Computed values

AuHf$_4$C$_2$Sb (P-6m2) was studied in r²SCAN, where its position of the reflectivity dip equals 400 nm and its reflectance at the dip minimum equals 38 %.

TaKS$_2$ (P6$_3$/mmc) was studied in r²SCAN, where its rigidity modulus equals 51 GPa and its elastic modulus (E) equals 128 GPa.